According to r2SCAN+D3(BJ), a sheet of CuP2BiSe6 (R-3) (2 layers) has a surface electron affinity of 4.02 eV.
At the rVV10 level, monoclinic In3AlS6 (Cm, #8) (under +1.2% shear between [100] and [010]) (remark: without LO-TO splitting) shows a highest zone-center phonon of 507 cm-1.